Computed values

r2SCAN+rVV10 gives C6H4N3NaO3S [P21/c] a hole density-of-states effective mass of 8.0 mₑ, a valence-band effective DOS at 300 K of 5.7e+20 per cm³ and a splitting of the top two valence bands of 0.00 eV.

r2SCAN+rVV10 with HSE06 band edges gives H_i in CdZn4Te4Se [Imm2] a trap level E_t − E_v (+1/-1) of 1.03 eV and a trap depth E_c − E_t (+1/-1) of 1.00 eV.

r2SCAN+rVV10 predicts that Bi3SbS6 [R3] has a formation energy of -0.34 eV per atom.

DFT-r2SCAN gives Zr4AsN2S [P-6m2] an electric field gradient V_zz at As of -1.86 ×10²¹ V/m², an EFG asymmetry parameter η at the As site of 0.00, a magnitude of e²qQ/h at the As site of 14.0 MHz, a highest nuclear quadrupole resonance frequency of arsenic of 6.98 MHz, an electric field gradient V_zz at N of -0.06 ×10²¹ V/m² and an EFG asymmetry parameter η at the N site of 0.00.

DFT-r2SCAN gives Zr6PdN [P-1] an interband part of Im ε(ω) at a photon energy of 0.5 eV of 76, an interband part of Im ε(ω) at a photon energy of 0.75 eV of 48, an interband part of Im ε(ω) at a photon energy of 1 eV of 38, an interband part of Im ε(ω) at a photon energy of 1.25 eV of 32, an interband part of Im ε(ω) at a photon energy of 1.5 eV of 27 and an interband part of Im ε(ω) at a photon energy of 2 eV of 22.

DFT-r2SCAN gives HfZrAgAu [P4mm] a Hf–Au nearest-neighbor distance of 2.86 Å, an Ag–Au nearest-neighbor distance of 2.91 Å and a Zr–Ag nearest-neighbor distance of 2.92 Å.

PET-OMat-S (machine-learned potential) gives InGa3PSb3 [P3m1] a lowest optical phonon frequency at Γ (imaginary shown as negative) of 26.16 cm-1.

r2SCAN + spin-orbit coupling gives CB electrons in rock-salt HfC [Fm-3m] (remark: The undoped crystal's own electrons and holes change the coefficient by 10 μV/K or more up to 10²¹ per cm³ at 300 K, up to 10²¹ at 600 K and up to 10²¹ at 900 K, and the second set's often at heavier doping and lower temperature too. Those values hang on the overlap, and on giving electrons and holes the same relaxation time. r2SCAN can close a real gap. HSE06 gives these bands no gap) a peak thermoelectric power factor per relaxation time at 300 K of 3.3 ×10¹⁰ W/(m K² s), a peak thermoelectric power factor per relaxation time at 600 K of 11 ×10¹⁰ W/(m K² s) and a peak thermoelectric power factor per relaxation time at 900 K of 20 ×10¹⁰ W/(m K² s).

Boltzmann equation in PET-OMat, on a structure that the potential relaxed and DFT didn't predicts that PbCu2WO6 [Pbca] (temperature: 300) has a wave-like tunneling fraction of κ_L at 300 K from the Boltzmann transport equation with a machine learning potential of 32.87 %, a proportion of heat-carrying phonon scattering due to 4-phonon interactions at 300 K (Peierls-Boltzmann equation, machine-learning force field) of 9.8 %, a mean free path above which phonons carry half of the heat at 300 K (Boltzmann transport, machine-learned potential) of 13.7 nm, a phonon thermal conductivity along a at 300 K from the BTE with MLIP force constants of 0.67 W m⁻¹ K⁻¹, a κ_lat along the b axis at 300 K from the phonon Boltzmann equation with a machine-learned potential of 0.87 W m⁻¹ K⁻¹ and a lattice contribution to the c-axis thermal conductivity at 300 K from Boltzmann transport theory with a machine learning potential (MLP) of 1.27 W m⁻¹ K⁻¹.

r2SCAN+rVV10 predicts that C20H26N10O14 [P-1] has an electron effective mass m* of 11.00 mₑ.

r2SCAN+U+rVV10 shifted to the HSE06 gap gives KMnBr2F [P4/mmm] a n_⊥c (λ = 589 nm) of 1.84 and an index of refraction for c-polarized light (589 nm) of 1.70.

r2SCAN+rVV10 gives FrLiTe [P4/nmm] a mean Bader charge on francium atoms of 0.72 e, a mean Bader charge on lithium atoms of 0.88 e and a mean Bader charge on tellurium atoms of -1.60 e.